First-principles data

Calculations on Cs15KLi16Co7O28(CO4) (space group P1, No. 1) with r²SCAN+U yield a unit-cell volume of 1161 Å³ and a number of formula units Z of 1.
Calculations on Sr4Mn2O7 (space group Cmce, No. 64) with PBE+U yield a unit-cell volume of 764.9 Å³, a number of atoms in the cell of 52 and a volume per atom of 14.71 Å³.